First-principles data

In4As3P (P-43m) was studied in LDA, where its unit cell volume equals 216.1 Å³ and its number of formula units Z equals 1. HfLu (P$\bar{6}$m2) was studied in LAK, where its unit cell volume (Z = 1) equals 52.59 Å³. MnCo$_3$Ni$_6$ (P2$_1$/m) was studied in MEAM (force field), where its unit cell volume equals 222.6 Å³, its number of formula units Z equals 2 and its volume per atom equals 11.13 Å³. Within r²SCAN, Ca$_4$NiS$_6$ (R$\bar{3}$c) is found to have a unit cell volume (hexagonal axes, Z = 6) of 1389 Å³. In$_3$AlNSb$_3$ (Pmm2) was studied in GGA-PBE, where its unit cell volume (Z = 1) equals 230.1 Å³. Within r²SCAN, NaSr$_3$TaS$_6$ (R$\bar{3}$c) is found to have a unit cell volume (hexagonal axes) of 1575 Å³, a number of formula units Z of 6 and a volume per atom of 23.86 Å³. Zr$_4$GaC$_3$ (P6$_3$/mmc) was studied in r²SCAN, where its unit cell volume equals 241.1 Å³ and its number of formula units Z equals 2. orthorhombic Cu$_3$Ge was studied in GGA-PBE, where its unit cell volume (Z = 2) equals 104.1 Å³ and its volume per atom equals 13.01 Å³. Within SevenNet-0 (machine-learned potential), Sr2CoMoO6 (I4/m) is found to have a unit cell volume (Z = 2) of 256.7 Å³. Within r2SCAN+rVV10, PrThSbTe (F$\bar{4}$3m) is found to have a unit cell volume of 463.5 Å³ and a number of atoms in the cell of 16. Within GGA-PBE, Mg$_2$PbP$_2$ (P$\bar{4}$m2) is found to have a unit cell volume of 111.6 Å³ and a number of formula units Z of 1. Within GGA-PBE, Ag$_2$Ba$_7$Sr$_2$Se$_8$ (R$\bar{3}$m) is found to have a unit cell volume (hexagonal axes, Z = 3) of 1992 Å³. SiB (P63/mmc) was studied in r²SCAN, where its unit cell volume (Z = 2) equals 41.12 Å³. Within r2SCAN+U, La$_2$MnGaO$_6$ (C2/m) is found to have a unit cell volume of 241.4 Å³, a number of atoms in the cell of 20 and a volume per atom of 12.07 Å³. Within PET-OMat-S (machine-learned potential), Zr$_2$TiN (P6$_3$/mmc) is found to have a unit cell volume (8 atoms) of 135.5 Å³. Within MS0, Zr2RhGe (P21/m) is found to have a unit cell volume (Z = 2) of 149.9 Å³. Nb$_2$VIr$_5$ (Amm2) was studied in PET-OMat-S (machine-learned potential), where its unit cell volume (16 atoms) equals 242.5 Å³. Within CHGNet 0.3.0+D3(BJ) (machine-learned potential), 3R-InSe is found to have a unit cell volume (hexagonal axes, 12 atoms) of 349.3 Å³. Within WC, TaSiCSn (P3m1) is found to have a unit cell volume of 199.8 Å³, a number of atoms in the cell of 12 and a volume per atom of 16.65 Å³. Ti2WNi (Fm-3m) was studied in r²SCAN, where its unit cell volume equals 232.2 Å³, its number of atoms in the cell equals 16 and its volume per atom equals 14.51 Å³. In2Al5As6Bi (R3m) was studied in r²SCAN, where its unit cell volume (hexagonal axes, Z = 3) equals 1071 Å³. Within SevenNet-l3i5 (machine-learned potential), ScInGaAlO6 (R3) is found to have a unit cell volume (hexagonal axes, Z = 3) of 328.1 Å³. B2 NiAl was studied in r²SCAN, where its unit cell volume (Z = 1) equals 23.45 Å³. Within MS1, La$_3$CuAl$_3$Si$_2$ (P$\bar{6}$2m) is found to have a unit cell volume (Z = 1) of 196.0 Å³ and a volume per atom of 21.78 Å³. Within LDA, Na$_3$Cl$_2$I (P$\bar{6}$m2) is found to have a unit cell volume (6 atoms) of 144.9 Å³. Ta$_4$NiC (P4/mcc) was studied in LDA, where its unit cell volume equals 163.4 Å³ and its number of formula units Z equals 2. MgCd$_3$STe$_3$ (R3m) was studied in HSE06, where its unit cell volume (hexagonal axes) equals 775.6 Å³ and its number of formula units Z equals 3. MoReS$_4$ (Cc) was studied in r2SCAN+D3(BJ), where its unit cell volume (Z = 4) equals 425.3 Å³ and its volume per atom equals 17.72 Å³. Cs$_2$Pt (P6$_3$/mmc) was studied in r2SCAN+rVV10, where its unit cell volume (6 atoms) equals 216.2 Å³ and its volume per atom equals 36.04 Å³. Within GGA-PBE, Ga3AlAs4 (Cm) is found to have a unit cell volume of 382.2 Å³ and a number of formula units Z of 2. Within MACE-MPA-0 (machine-learned potential), NbZr$_2$TiO$_8$ (P$\bar{4}$m2) is found to have a unit cell volume of 134.1 Å³ and a number of formula units Z of 1. BaBS3 (P1) was studied in SevenNet-0 (machine-learned potential), where its unit cell volume equals 264.1 Å³, its number of formula units Z equals 2 and its volume per atom equals 26.41 Å³.